Task: estimate the r²SCAN+U+rVV10 result for Rb2WBr2F4 (I4/mmm).
Answer: E_form -2.4 eV per atom

Q: What does DFT-HSE06 give for BaCa2O3 (Immm)?
A: The E_form is -2.7 eV per atom.

Task: estimate the DFT-r2SCAN result for Co5RhPt6 (Immm).
Answer: E_form -0.1 eV per atom

Q: What does DFT-r2SCAN give for ThTl3 (Pm-3m)?
A: The E_form is -0.2 eV per atom.

Task: estimate the r²SCAN+rVV10 result for TiNb2C2 (Immm).
Answer: E_form -0.7 eV per atom

Q: What does DFT-r2SCAN give for Lu2AuZn (Fm-3m)?
A: The E_form is -0.6 eV per atom.

Task: estimate the r²SCAN+rVV10 result for GeBi2Se4 (R-3m).
Answer: E_form -0.4 eV per atom

Task: estimate the DFT (LDA) result for MoSn3S8 (P3m1) (remark: doubtful: it includes the strain energy of another functional's geometry).
Answer: E_form -0.5 eV per atom

Q: What does r²SCAN+U give for a random solid solution of Ni2Si0.875Ge0.125O4 (Fd-3m)?
A: The E_form is -2.0 eV per atom.

Task: estimate the DFT-r2SCAN result for TiV5Sn2 (P-4m2).
Answer: E_form -0.2 eV per atom

Task: estimate the r²SCAN+SOC result for Ti5Ru4Al (P4/mmm).
Answer: E_form -0.7 eV per atom

Q: What does DFT-r2SCAN give for InWO4 (C2/m)?
A: The E_form is -2.1 eV per atom.